First-principles data

[r2SCAN+rVV10] Y3BiO6 (yttrium bismuth oxide) (R-3m): net moment per formula unit = 0.00 μB
[HSE06] Y20Hf9N32 (Cm): net moment per formula unit = 0.00 μB
[r2SCAN+rVV10] Hf10Ta2Be4HgSi8Te4 (Cmmm): net moment per formula unit = 0.00 μB
[PBE] LiCuCdBr4 (lithium copper cadmium bromide) (I-4): net moment per formula unit = 0.00 μB
[r2SCAN] MnPdNi (P-6m2) (remark: another spin order may be lower): net moment per formula unit = 4.88 μB
[HSE06+D3] Cu2ZnGeSe4 (I-4): net moment per formula unit = 0.00 μB
[r2SCAN] Li9BN4 (C2/m): net moment per formula unit = 0.00 μB
[PBEsol] Hf2ZrNi4Si4 (hafnium zirconium nickel silicide) (Immm): net moment per formula unit = 0.00 μB
[r2SCAN+U] GaV2O4 (gallium vanadium oxide) (I41/amd): net moment per formula unit = 0.00 μB
[r2SCAN+U] Zn2Ni2O5 (zinc nickel oxide) (Pc) (remark: the magnetic order is undecided): net moment per formula unit = 2.02 μB
[r2SCAN] NiSc5Nb6O24 (nickel scandium niobium oxide) (P2/c): net moment per formula unit = 0.00 μB
[r2SCAN] HfMnNiZn2Ge4 (P3m1): net moment per formula unit = 0.12 μB